DFT results

When Al2InZr (I-4m2, no. 119) is calculated with PET-MAD-S 1.6 (machine-learned potential), the cell volume V is 150.7 Å³, the number of formula units Z is 2 and the volume per atom is 18.84 Å³.
We ran PET-OMat-S (machine-learned potential) on NbHf2CN2 (P-3m1, no. 164) and found that its conventional cell volume is 70.47 Å³ and its number of formula units Z is 1.
When Hf2BiKO6 (Pmc21, no. 26) is calculated with PBE, the unit-cell volume (20 atoms) is 289.8 Å³.
When Fe2K3Cl9 (Cm, no. 8) is calculated with r²SCAN+U, the volume of the conventional unit cell (28 atoms) is 818.7 Å³.
We ran PBEsol on AlIn3P4 (P-43m) and found that its volume of the unit cell is 192.2 Å³ and its number of atoms in the cell is 8.
We ran r²SCAN+rVV10 on Ag3RbSe2 (C2/m, no. 12) and found that its unit cell volume is 584.9 Å³, its number of atoms in the cell is 24 and its volume per atom is 24.37 Å³.
When Ba4OSe2S (Imma, no. 74) is calculated with r²SCAN+rVV10, the cell volume (Z = 4) is 997.4 Å³.
We ran PBEsol on ZrPbSc2O6 (R32, no. 155) and found that its conventional cell volume (hexagonal axes) is 380.0 Å³ and its number of atoms in the cell is 30.
We ran r²SCAN on WUO5 (Pcca, no. 54) and found that its unit-cell volume is 396.2 Å³ and its number of formula units Z is 4.
We ran HSE06 on SrPb2BaO4 (Cmmm, no. 65) and found that its volume of the unit cell is 292.9 Å³ and its number of formula units Z is 2.
We ran SevenNet-l3i5 (machine-learned potential) on BiAc2Li4Rb2Sb3 (Cm, no. 8) and found that its unit cell volume (Z = 2) is 804.6 Å³.
When chalcopyrite AlGaAs2 (I-42d, no. 122) is calculated with r²SCAN, the cell volume is 365.2 Å³ and the number of atoms in the cell is 16.